DFT results

With r2SCAN meta-GGA, we obtain for Y4AsSe3 (space group I4/mmm, tetragonal) a principal EFG component V_zz at the As site of -3.09 ×10²¹ V/m², an EFG asymmetry parameter η at the As site of 0.00, a magnitude of the As quadrupole coupling constant of 23.2 MHz and a highest-frequency As NQR line of 11.6 MHz.
With r2SCAN meta-GGA, we obtain for Sr2InRuO6 (space group C2/m, monoclinic) a principal EFG component V_zz at the Sr site of -4.12 ×10²¹ V/m², an EFG asymmetry parameter η at the Sr site of 0.54, a magnitude of the Sr quadrupole coupling constant of 30.4 MHz, a highest-frequency Sr NQR line of 4.94 MHz, a principal EFG component V_zz at the In site of 1.15 ×10²¹ V/m² and an EFG asymmetry parameter η at the In site of 0.63.
With r²SCAN+U+rVV10, we obtain for Tl2SnVBr6 (space group P21/c, monoclinic) a principal EFG component V_zz at the Tl site of -3.99 ×10²¹ V/m², an EFG asymmetry parameter η at the Tl site of 0.07, a principal EFG component V_zz at the Sn site of -1.32 ×10²¹ V/m², an EFG asymmetry parameter η at the Sn site of 0.69, a principal EFG component V_zz at the V site of 0.175 ×10²¹ V/m² and an EFG asymmetry parameter η at the V site of 0.83.
Calculations on Ca3YS4 (space group Pmmm) with r2SCAN meta-GGA yield a principal EFG component V_zz at the Y site of 1.99 ×10²¹ V/m² and an EFG asymmetry parameter η at the Y site of 0.05.
With r²SCAN+rVV10, we obtain for Cs2PaU2S6 (space group C2/m, monoclinic) a principal EFG component V_zz at the Cs site of -12.4 ×10²¹ V/m², an EFG asymmetry parameter η at the Cs site of 0.05, a magnitude of the Cs quadrupole coupling constant of 1.03 MHz and a highest-frequency Cs NQR line of 0.220 MHz.
Calculations on HfBi2 (space group I4/mcm, tetragonal) with r²SCAN+rVV10 yield a principal EFG component V_zz at the Hf site of -12.9 ×10²¹ V/m², an EFG asymmetry parameter η at the Hf site of 0.00, a magnitude of the Hf quadrupole coupling constant of 1052 MHz, a highest-frequency Hf NQR line of 225 MHz, a principal EFG component V_zz at the Bi site of -43.9 ×10²¹ V/m² and an EFG asymmetry parameter η at the Bi site of 0.76.
With r2SCAN meta-GGA, we obtain for Sc5ZrIr4 (space group P4/mmm, tetragonal) a principal EFG component V_zz at the Zr site of 5.42 ×10²¹ V/m², an EFG asymmetry parameter η at the Zr site of 0.00, a magnitude of the Zr quadrupole coupling constant of 23.1 MHz and a highest-frequency Zr NQR line of 6.92 MHz.
Calculations on La2Mg15In2 (space group R-3m) with r2SCAN meta-GGA yield a principal EFG component V_zz at the La site of 0.57 ×10²¹ V/m², an EFG asymmetry parameter η at the La site of 0.00, a magnitude of the La quadrupole coupling constant of 2.83 MHz, a highest-frequency La NQR line of 0.606 MHz, a principal EFG component V_zz at the In site of -3.17 ×10²¹ V/m² and an EFG asymmetry parameter η at the In site of 0.00.
With r2SCAN meta-GGA, we obtain for KTcF8 (space group P4/nmm, tetragonal) a principal EFG component V_zz at the K site of 1.27 ×10²¹ V/m², an EFG asymmetry parameter η at the K site of 0.00, a magnitude of the K quadrupole coupling constant of 1.85 MHz, a highest-frequency K NQR line of 0.924 MHz, a principal EFG component V_zz at the Tc site of 10.2 ×10²¹ V/m² and an EFG asymmetry parameter η at the Tc site of 0.00.
Calculations on CoMn2Te4 (space group Fd-3m, cubic) with r2SCAN meta-GGA yield a principal EFG component V_zz at the Co site of 0.00 ×10²¹ V/m², a principal EFG component V_zz at the Mn site of 0.47 ×10²¹ V/m², an EFG asymmetry parameter η at the Mn site of 0.00, a magnitude of the Mn quadrupole coupling constant of 3.78 MHz, a highest-frequency Mn NQR line of 1.13 MHz and a principal EFG component V_zz at the Te site of -4.25 ×10²¹ V/m².
Calculations on C18H10F4I2OS (space group P-1) with r²SCAN+rVV10 yield a principal EFG component V_zz at the O site of 16.5 ×10²¹ V/m², an EFG asymmetry parameter η at the O site of 0.30, a magnitude of the O quadrupole coupling constant of 10.2 MHz, a highest-frequency O NQR line of 3.02 MHz, a principal EFG component V_zz at the S site of -19.3 ×10²¹ V/m² and an EFG asymmetry parameter η at the S site of 0.28.
With r2SCAN meta-GGA, we obtain for Y6Mg23S (space group Fm-3m, cubic) a principal EFG component V_zz at the Y site of 1.99 ×10²¹ V/m², an EFG asymmetry parameter η at the Y site of 0.00 and a principal EFG component V_zz at the S site of 0.00 ×10²¹ V/m².
With r2SCAN meta-GGA, we obtain for SrPd3Hf4O12 (space group Im-3) a principal EFG component V_zz at the Sr site of 0.00 ×10²¹ V/m², a principal EFG component V_zz at the Hf site of -8.47 ×10²¹ V/m², an EFG asymmetry parameter η at the Hf site of 0.00, a magnitude of the Hf quadrupole coupling constant of 690 MHz, a highest-frequency Hf NQR line of 148 MHz and a principal EFG component V_zz at the O site of 7.08 ×10²¹ V/m².
Calculations on LiPbPuO5 (space group C2/c) with r²SCAN+U yield a principal EFG component V_zz at the Li site of -0.089 ×10²¹ V/m², an EFG asymmetry parameter η at the Li site of 0.65, a magnitude of the Li quadrupole coupling constant of 0.086 MHz, a highest-frequency Li NQR line of 0.046 MHz, a principal EFG component V_zz at the Pb site of 31.5 ×10²¹ V/m² and an EFG asymmetry parameter η at the Pb site of 0.66.
Calculations on MgTi3S6 (space group P-3m1, trigonal) with r²SCAN+rVV10 yield a principal EFG component V_zz at the Mg site of -0.54 ×10²¹ V/m², an EFG asymmetry parameter η at the Mg site of 0.00, a magnitude of the Mg quadrupole coupling constant of 2.61 MHz and a highest-frequency Mg NQR line of 0.784 MHz.
With r2SCAN meta-GGA, we obtain for Y4Rh2Pd (space group I-42d, tetragonal) a principal EFG component V_zz at the Y site of -3.92 ×10²¹ V/m², an EFG asymmetry parameter η at the Y site of 0.24, a principal EFG component V_zz at the Rh site of -13.2 ×10²¹ V/m², an EFG asymmetry parameter η at the Rh site of 0.14, a principal EFG component V_zz at the Pd site of -11.2 ×10²¹ V/m² and an EFG asymmetry parameter η at the Pd site of 0.00.